Calculated properties

According to r2SCAN+U, AlCrF4Li6O4 [P2/c, No. 13] has a unit cell volume (Z = 2) of 262.1 Å³ and a volume per atom of 8.190 Å³.

According to HSE06, Ge2Ir2MgY [P-3m1, No. 164] has a volume of the conventional unit cell of 104.5 Å³, a number of formula units Z of 1 and a volume per atom of 17.41 Å³.

At the PBEsol level, AlGaN2 [Cm, No. 8] shows a unit-cell volume of 261.9 Å³ and a number of formula units Z of 6.

According to PBEsol, As4BGa4Sb [R3m, No. 160] has a unit-cell volume (hexagonal axes, Z = 3) of 659.7 Å³.

According to HSE06, delafossite silver indium oxide has a conventional cell volume (hexagonal axes) of 177.7 Å³ and a number of atoms in the cell of 12.

According to r²SCAN, Al3Te2 [R-3m, No. 166] has a volume of the unit cell (hexagonal axes) of 363.8 Å³ and a number of formula units Z of 3.

At the PET-OMAD-S (machine-learned potential) level, LuPd4 [I4/m, No. 87] shows a unit-cell volume of 161.8 Å³ and a number of atoms in the cell of 10.

According to PET-OMat-S (machine-learned potential), Br5Cs2Ir [P4/mmm, No. 123] has a unit cell volume (8 atoms) of 321.8 Å³.

At the PBE level, F6K2NaSc [I4/mmm, No. 139] shows a cell volume V (20 atoms) of 317.8 Å³ and a volume per atom of 15.89 Å³.

At the r2SCAN+D3(BJ)-ATM level, F4K2O2W [C2/m, No. 12] shows a unit cell volume (18 atoms) of 267.2 Å³ and a volume per atom of 14.85 Å³.

According to PBE, proustite silver thioarsenite has a unit-cell volume (hexagonal axes) of 959.3 Å³, a number of atoms in the cell of 42 and a volume per atom of 22.84 Å³.

According to PET-MAD-S 1.6 (machine-learned potential), Ga5W2 [P4/mbm, No. 127] has a unit-cell volume of 222.3 Å³ and a number of formula units Z of 2.

At the r2SCANh level, CuS14TlZn12 [R3, No. 146] shows a cell volume V (hexagonal axes) of 1675 Å³ and a number of formula units Z of 3.

At the r²SCAN level, MnIr3Ga2 [P4/mmm] shows a unit cell volume (Z = 1) of 83.52 Å³.

According to HSE06, CsSrP [P4/nmm] has a unit cell volume of 234.7 Å³, a number of atoms in the cell of 6 and a volume per atom of 39.11 Å³.

At the r2SCAN+U level, Co2Na3O6Sb [C2/m, No. 12] shows a unit-cell volume of 265.9 Å³ and a number of atoms in the cell of 24.

According to PW91, chalcopyrite copper indium sulfide has a cell volume of 349.3 Å³ and a number of formula units Z of 4.

According to HSE06, TaRu2In [Fm-3m] has a conventional cell volume of 251.1 Å³ and a number of atoms in the cell of 16.

According to PBEsol, Al2Ir [Fm-3m, No. 225] has a cell volume of 200.5 Å³ and a number of atoms in the cell of 12.

According to MACE-MPA-0 (machine-learned potential), CHfN3Zr3 [P4/mmm, No. 123] has a volume of the unit cell of 97.69 Å³, a number of atoms in the cell of 8 and a volume per atom of 12.21 Å³.

At the PBE+D3(BJ) level, BiSbSe2Te [R3m, No. 160] shows a volume of the conventional unit cell (hexagonal axes) of 432.1 Å³ and a number of atoms in the cell of 15.

According to HSE06, CsHSe [P21/m, No. 11] has a volume of the unit cell of 211.1 Å³ and a number of atoms in the cell of 6.

At the LDA level, FeCo5Pd2 [P3m1] shows a cell volume of 90.64 Å³ and a number of atoms in the cell of 8.

At the PBEsol level, GaInO3 [C2/m, No. 12] shows a volume of the conventional unit cell of 231.0 Å³ and a number of formula units Z of 4.